AlN2Sc (space group #156) / PET-OMAD-S (machine-learned potential) / unit cell volume 49.01 Å³ / number of atoms in the cell 4 / volume per atom 12.25 Å³
AlGa2P3 (space group #156) / SevenNet-l3i5 (machine-learned potential) / unit-cell volume (6 atoms) 124.7 Å³
Mg2SSe (space group #156) / PBE+D3(BJ) / conventional cell volume 196.3 Å³ / number of atoms in the cell 8 / volume per atom 24.53 Å³
SiC (space group P-6m2) / LDA / unit cell volume (Z = 1) 17.84 Å³
FeGa3 (space group #136) / PBE / unit-cell volume 259.6 Å³ / number of formula units Z 4
B3GdIr3Si (space group #176) / PBE+U / cell volume 207.5 Å³ / number of formula units Z 2
AlGaHf4 (space group #97) / PBE / volume of the unit cell 242.7 Å³ / number of formula units Z 2
HfNiRh2 (space group #123) / LDA / unit cell volume 54.76 Å³ / number of formula units Z 1
Sn2Ge5C (space group Cmm2) / PBEsol / unit cell volume 356.2 Å³ / number of atoms in the cell 16
Co4MnNi3 (space group #115) / MEAM (force field) / unit-cell volume 89.05 Å³ / number of formula units Z 1 / volume per atom 11.13 Å³
La2Li3O6Y (space group #12) / PBEsol / unit-cell volume 397.7 Å³ / number of formula units Z 2
Mn3Sn (space group P63/mmc) / PET-OMat-S (machine-learned potential) / cell volume 104.8 Å³ / number of formula units Z 2 / volume per atom 13.09 Å³
SiGe3O8 (space group P3m1) / SevenNet-l3i5 (machine-learned potential) / unit cell volume (12 atoms) 242.0 Å³
SnGe3Te4 (space group P3m1) / rVV10 / unit-cell volume (8 atoms) 266.9 Å³
AlCNb2 MAX phase (space group #194) / r²SCAN+rVV10 / unit-cell volume (8 atoms) 115.8 Å³
CoRhRu (space group #107) / PBEsol / unit-cell volume 74.10 Å³ / number of atoms in the cell 6
CdRh2Zn (space group #225) / r2SCAN / cell volume 237.8 Å³ / number of formula units Z 4
Cl6Cs2InLi (space group #225) / r²SCAN+rVV10 / unit-cell volume 1071 Å³ / number of formula units Z 4 / volume per atom 26.78 Å³
Cu3Ga6Y2Zn8 (space group #166) / PBEsol / cell volume (hexagonal axes) 867.0 Å³ / number of atoms in the cell 57
B4Y (space group #127) / revPBE+D3 / volume of the unit cell (Z = 4) 196.6 Å³
Ba2O6TiZr (space group #225) / PBEsol+U / unit-cell volume (40 atoms) 541.3 Å³ / volume per atom 13.53 Å³
Cu3O5Sr2 (space group #65) / r2SCAN / unit cell volume 263.2 Å³ / number of atoms in the cell 20
AlBiSZn (space group #160) / PET-OMAD-S (machine-learned potential) / unit cell volume (hexagonal axes) 305.5 Å³ / number of formula units Z 3
altaite (PbTe) / r2SCAN / cell volume 277.5 Å³ / number of atoms in the cell 8 / volume per atom 34.68 Å³